DFT results

When triclinic intermetallic Ni12AlAgCu2 (#2) is calculated with PBEsol (remark: doubtful: it relaxed to a cell whose proportions differ from the given one's by over 8%), the volume of the conventional unit cell (Z = 1) is 176.1 Å³.
When rhombohedral AgFeCo4O8 (silver iron cobalt oxide) (#160) is calculated with PBE+U, the volume of the conventional unit cell (hexagonal axes) is 439.3 Å³ and the number of atoms in the cell is 42.
We ran r²SCAN on Ir2Co (C2/m) and found that its volume of the conventional unit cell is 159.1 Å³ and its number of atoms in the cell is 12.
We ran r2SCAN+rVV10 on monoclinic C7H12CuN5S3 (#11) and found that its volume of the conventional unit cell (56 atoms) is 584.1 Å³.
When monoclinic SrBC2 (#12) is calculated with r2SCAN+rVV10, the volume of the conventional unit cell is 437.4 Å³ and the number of formula units Z is 8.
When triclinic Sr16Mn7GeMo8O48 (#2) is calculated with r2SCAN+U, the volume of the conventional unit cell (80 atoms) is 1033 Å³.
We ran PBEsol on tetragonal HfMoNb2Ge2 (hafnium molybdenum niobium germanide) (#107) and found that its volume of the conventional unit cell is 203.8 Å³ and its number of atoms in the cell is 12.
We ran PBEsol on hexagonal PbCN2 (lead cyanamide) (#194) and found that its volume of the conventional unit cell (8 atoms) is 136.7 Å³.
We ran PBEsol on tetragonal Nb5CoSi2 (niobium cobalt silicide) (#115) and found that its volume of the conventional unit cell is 122.2 Å³, its number of formula units Z is 1 and its volume per atom is 15.27 Å³.
When B2 InPd is calculated with PBEsol, the volume of the conventional unit cell is 34.27 Å³ and the number of atoms in the cell is 2.
We ran r²SCAN on monoclinic ordered InP0.25As0.75 (#8) and found that its volume of the conventional unit cell is 444.5 Å³, its number of atoms in the cell is 16 and its volume per atom is 27.78 Å³.
We ran PBEsol on Ta2Mo (Fmmm) and found that its volume of the conventional unit cell is 201.9 Å³, its number of atoms in the cell is 12 and its volume per atom is 16.83 Å³.
When orthorhombic intermetallic Ag3CuSn2 (#71) is calculated with PBE, the volume of the conventional unit cell (12 atoms) is 245.9 Å³.
We ran BLYP+D3(BJ) on trigonal LiCsTeBr6 (#149) and found that its volume of the conventional unit cell (Z = 1) is 337.3 Å³.
When trigonal ZnCd3S2Se2 (#156) is calculated with PBEsol, the volume of the conventional unit cell is 200.1 Å³ and the number of formula units Z is 1.
When trigonal TiSi3O8 (#143) is calculated with LDA, the volume of the conventional unit cell (12 atoms) is 208.2 Å³.